L12 FeNi₃ by r²SCAN → magnetic moment 5.26 μB/formula unit
fluorite-type MnF₂ by r²SCAN → magnetic moment 0.00 μB/formula unit
Mg3ZnTe4 (I-42m) by r2SCAN+rVV10 → magnetic moment 0.00 μB/formula unit
Ca15Tc(O2)16 (I4/mmm) by r²SCAN (remark: the magnetic order is undecided) → magnetic moment 5.00 μB/formula unit
FeCoPd₂ (I4̄m2, no. 119) by r²SCAN (remark: another spin order may be lower) → magnetic moment 5.68 μB/formula unit
Ba₅Mn₃O₁₀ (I4/mmm, no. 139) by r²SCAN (remark: another spin order may be lower) → magnetic moment 11.00 μB/formula unit
Ag₂BeBr₄ (Fd3̄m, no. 227) by r2SCAN+rVV10 → magnetic moment 0.00 μB/formula unit
filled skutterudite LaFe₄Sb₁₂ by r2SCAN+D4 (remark: in its own antiferromagnetic order) → magnetic moment 0.00 μB/formula unit
Ru₄GeSi (P6̄m2, no. 187) by HSE (remark: another spin order may be lower) → magnetic moment 3.32 μB/formula unit
Cu₂InAlS₄ (I4̄, no. 82) by HSE06+D3 → magnetic moment 0.00 μB/formula unit
Y₄CN (Imma, no. 74) by r²SCAN → magnetic moment 0.00 μB/formula unit
YbBeGe (P4/nmm) by r²SCAN → magnetic moment 0.00 μB/formula unit
Sc2V3O8 (C2/m) by vdW-DF (remark: other calculations of this phase find no net moment) → magnetic moment 5.00 μB/formula unit
La₄Cu₆MnS₁₀ (P1̄, no. 2) by revPBE+D3 (remark: D3 may have made this false; in its own antiferromagnetic order) → magnetic moment 0.00 μB/formula unit
RbCaVI₆ (P312, no. 149) by GGA-PBEsol (remark: another spin order may be lower) → magnetic moment 2.00 μB/formula unit
Tl₂AgFeF₆ (Fm3̄m, no. 225) by r2SCAN+rVV10 → magnetic moment 0.00 μB/formula unit